DFT (PBEsol) gives MoAl2 (P6/mmm) a cell volume of 44.56 Å³ and a number of atoms in the cell of 3.
SevenNet-l3i5 (machine-learned potential) predicts that Heusler Co2FeSi has a cell volume (16 atoms) of 178.4 Å³ and a volume per atom of 11.15 Å³.
vdW-DF2 gives cubic In2Lu6O (Fm-3m, #225) a cell volume of 894.9 Å³ and a number of atoms in the cell of 36.
r2SCAN+U gives trigonal NiO5RhSc (P3c1, #158) a cell volume of 504.0 Å³ and a number of formula units Z of 6.
r2SCAN+rVV10 gives hexagonal Co3MnTa2 (P63/mmc, #194) a cell volume of 153.8 Å³ and a number of formula units Z of 2.
DFT (PBEsol) gives monoclinic aluminum tantalate (AlTaO4) (C2/m, #12) a cell volume (24 atoms) of 282.7 Å³ and a volume per atom of 11.78 Å³.
PET-MAD-S 1.6 (machine-learned potential) predicts that tetragonal AlNbRhW (P4mm, #99) has a cell volume of 62.39 Å³, a number of formula units Z of 1 and a volume per atom of 15.60 Å³.
r2SCAN meta-GGA gives monoclinic HfLaO6Sr2 (C2/m, #12) a cell volume (Z = 2) of 314.1 Å³ and a volume per atom of 15.71 Å³.
r2SCAN+U gives orthorhombic Co2Cr3O12 (Pbcn, #60) a cell volume (68 atoms) of 972.4 Å³.
EAM (force field) predicts that tetragonal AgCu2Pt (P4/mmm, #123) has a cell volume of 54.65 Å³, a number of formula units Z of 1 and a volume per atom of 13.66 Å³.
r2SCAN+rVV10 gives Mo3WO12 (Cm) a cell volume of 392.8 Å³ and a number of formula units Z of 2.
vdW-DF2 gives orthorhombic ordered CsVBr2.5Cl0.5 (Amm2, #38) (remark: not the ground state) a cell volume of 673.7 Å³ and a number of atoms in the cell of 20.
r2SCAN meta-GGA predicts that WZ indium phosphide has a cell volume of 102.9 Å³ and a number of formula units Z of 2.
HSE06 hybrid DFT predicts that hexagonal AcCl2H (P63/mmc, #194) has a cell volume of 226.4 Å³ and a number of atoms in the cell of 8.
SevenNet-l3i5 (machine-learned potential) gives orthorhombic CdClI3Rb2 (Immm, #71) a cell volume of 599.4 Å³, a number of formula units Z of 2 and a volume per atom of 42.81 Å³.
r2SCAN meta-GGA gives hexagonal Ga3MgTi5 (P63/mcm, #193) a cell volume (Z = 2) of 292.0 Å³.
DFT-LDA gives monoclinic Ag2Al3Cu (Pm, #6) a cell volume (Z = 1) of 89.28 Å³.
DFT (PBEsol) predicts that orthorhombic O12ReW3 (Amm2, #38) has a cell volume (32 atoms) of 439.5 Å³.
r2SCAN+rVV10 gives monoclinic Bi2Ga2In3 (C2/m, #12) a cell volume (Z = 2) of 384.3 Å³.
HSE06 hybrid DFT gives orthorhombic hafnium disulfide (HfS2) (Pca21, #29) a cell volume (12 atoms) of 236.9 Å³.
EAM (force field) predicts that Co4Cu3 (R-3m) has a cell volume (hexagonal axes, Z = 3) of 240.2 Å³ and a volume per atom of 11.44 Å³.
r2SCAN+D3(BJ) predicts that monoclinic bismuth disulfide (BiS2) (C2/m, #12) has a cell volume of 575.3 Å³ and a number of atoms in the cell of 24.
DFT (PBEsol) predicts that FeNiSbI (P3m1) has a cell volume (4 atoms) of 71.00 Å³ and a volume per atom of 17.75 Å³.
DFT (PBE) gives rhombohedral NiPdSi4 (R-3m, #166) a cell volume (hexagonal axes) of 272.5 Å³ and a number of formula units Z of 3.